DFT results

crystal  symmetry  method  result
Sr2RhP  No. 160  r²SCAN+rVV10  shear modulus G 11.3 GPa; elastic modulus 30.4 GPa; ν 0.35; ρ 4.26 g cm⁻³; incompressibility K 30.1 GPa; elastic anisotropy index Aᵁ 6.5
Ca2La2Ru  No. 123  r²SCAN  shear modulus G 17.2 GPa; elastic modulus 44.5 GPa; ν 0.30; ρ 4.27 g cm⁻³; incompressibility K 35.5 GPa; elastic anisotropy index Aᵁ 0.39
Ti6NbSn  No. 38  r²SCAN  shear modulus G 43.0 GPa; elastic modulus 115 GPa; ν 0.33; ρ 5.81 g cm⁻³; incompressibility K 113 GPa; elastic anisotropy index Aᵁ 1.8
VO2F (vanadium dioxyfluoride)  No. 9  r²SCAN  shear modulus G 29 GPa; elastic modulus 67 GPa